First-principles data

r²SCAN run on NdHF10B2 [P2_1/m, no. 11], Nd 3d, reference: fcc neodymium, in space group 225 finished: ΔBE = -0.12 eV, initial-state contribution to the core-level shift = -4.00 eV, final-state contribution to the CLS = 3.88 eV